Task: estimate the r2SCAN+rVV10 result for LuInO₂ [R3m].
Answer: cell volume V (hexagonal axes) 196.4 Å³, number of atoms in the cell 12 and volume per atom 16.37 Å³

Q: What does HSE06 give for WPd₄ [I4/mmm]?
A: The cell volume V is 149.6 Å³, the number of formula units Z is 2 and the volume per atom is 14.96 Å³.

Q: What does PET-OMAD-S (machine-learned potential) give for Mg₂PI [R-3m]?
A: The cell volume V (hexagonal axes) is 277.4 Å³ and the number of formula units Z is 3.

Task: estimate the SevenNet-0 (machine-learned potential) result for MgPd2Zn [Pm-3m].
Answer: cell volume V (16 atoms) 245.5 Å³ and volume per atom 15.34 Å³

Q: What does r²SCAN give for SrPt3Sb [P4mm]?
A: The cell volume V (5 atoms) is 106.4 Å³.

Task: estimate the r²SCAN result for VRu₇ [Fm-3m].
Answer: cell volume V (Z = 4) 432.2 Å³

Task: estimate the r²SCAN result for Ba₃Sr₄IClF₁₂ [P-6].
Answer: cell volume V (21 atoms) 380.5 Å³

Q: What does PBE give for Au2BiSbS4 [Cc]?
A: The cell volume V is 1087 Å³, the number of atoms in the cell is 32 and the volume per atom is 33.98 Å³.

Q: What does r2SCAN+U give for Ba₄Ag₂O₇ [P2₁/c]?
A: The cell volume V (Z = 2) is 448.5 Å³.

Q: What does r²SCAN give for Pr₂AlO₃N [Immm]?
A: The cell volume V (Z = 2) is 178.9 Å³ and the volume per atom is 12.78 Å³.

Task: estimate the r2SCAN-L result for Hf₂CN [P4/mmm].
Answer: cell volume V (4 atoms) 48.01 Å³

Q: What does r²SCAN give for AuSn₃Sb [P2₁/c]?
A: The cell volume V (Z = 4) is 559.8 Å³.

Task: estimate the PBEsol result for Cd₂PAt [I-42d].
Answer: cell volume V (Z = 4) 514.0 Å³ and volume per atom 32.13 Å³

Q: What does HSE12 give for Cu₃Ag [I4/mmm]?
A: The cell volume V is 108.2 Å³, the number of atoms in the cell is 8 and the volume per atom is 13.53 Å³.

Q: What does r²SCAN give for Be₂GeSiP₄ [Pc]?
A: The cell volume V (16 atoms) is 273.3 Å³ and the volume per atom is 17.08 Å³.

Task: estimate the MACE-MPA-0 (machine-learned potential) result for IrPtAl₂ [P4/mmm].
Answer: cell volume V 56.90 Å³ and number of formula units Z 1

Task: estimate the r2SCAN+D3(BJ) result for N₂Te₃O₂ [C2/c].
Answer: cell volume V 490.7 Å³, number of formula units Z 4 and volume per atom 17.53 Å³

Q: What does r2SCAN+rVV10 give for TaNbSb2 [C2/m]?
A: The cell volume V is 3083 Å³ and the number of atoms in the cell is 144.

Task: estimate the MACE-MPA-0 (machine-learned potential) result for tetragonal BaNi2As2 [I4/mmm].
Answer: cell volume V 202.0 Å³, number of atoms in the cell 10 and volume per atom 20.20 Å³

Task: estimate the PBEsol result for Ba2Se3 [P-1].
Answer: cell volume V 164.9 Å³ and number of formula units Z 1

Q: What does r2SCAN+rVV10 give for Zr₆RuCl₁₅ [Im-3m]?
A: The cell volume V is 1086 Å³ and the number of formula units Z is 2.

Q: What does SevenNet-l3i5 (machine-learned potential) give for antiperovskite Fe₃NiN?
A: The cell volume V is 53.72 Å³, the number of atoms in the cell is 5 and the volume per atom is 10.74 Å³.

Task: estimate the PET-OMat-S (machine-learned potential) result for NbRuP [Pnma].
Answer: cell volume V (Z = 4) 172.2 Å³

Task: estimate the PET-OMat-S+D3(BJ) (machine-learned potential) result for Na₂AgRhCl₆ [R3] (remark: doubtful: it relaxed to a cell whose proportions differ from the given one's by over 8%).
Answer: cell volume V (hexagonal axes) 701.9 Å³ and number of atoms in the cell 30